DFT results

With PET-OMAD-S (machine-learned potential), we obtain for Mg3 N6 Ti1 Zr2 (#12) a bulk modulus B of 192 GPa.
Calculations on Hf1 Mg1 Zn4 (#191) with r2SCAN meta-GGA yield a bulk modulus B of 83 GPa.
Calculations on Al3 Ba2 Ge1 (#187) with DFT (PBEsol) yield a bulk modulus B of 42 GPa.
Calculations on In3 La2 Zn3 (#47) with r2SCAN meta-GGA yield a bulk modulus B of 54 GPa.
Calculations on TiSi2O6 (P42/mnm) with r2SCAN meta-GGA yield a bulk modulus B of 279 GPa.
Calculations on PtAg2H2 (Cmcm) with r²SCAN+D4 yield a bulk modulus B of 74 GPa.
Calculations on Ga2 Mg3 Sr1 (#12) with r2SCAN meta-GGA yield a bulk modulus B of 42 GPa.
Calculations on Cu1 Fe1 O8 P2 Rb1 (#14) with r²SCAN+U yield a bulk modulus B of 83 GPa.
Calculations on Cr1 Fe1 O9 P1 Rb1 Tl1 V1 (#12) with r²SCAN+U yield a bulk modulus B of 45 GPa.
Calculations on B1 Ba3 Br3 O3 (#2) with r²SCAN+rVV10 yield a bulk modulus B of 37 GPa.
Calculations on CrB-type HfAl with DFT (PBEsol) yield a bulk modulus B of 123 GPa.
Calculations on Hf1 Sc2 Se4 (#65) with r2SCAN meta-GGA yield a bulk modulus B of 67 GPa.
With r2SCAN meta-GGA, we obtain for Al3 Au1 La3 Sn2 (#189) a bulk modulus B of 66 GPa.
Calculations on Al1 Si1 Tc1 (#107) with r²SCAN+rVV10 yield a bulk modulus B of 209 GPa.
With r2SCAN meta-GGA, we obtain for In4 O8 Si1 (#12) a bulk modulus B of 75 GPa.
With DFT (PBEsol), we obtain for Al2 Rh1 Zr1 (#63) a bulk modulus B of 143 GPa.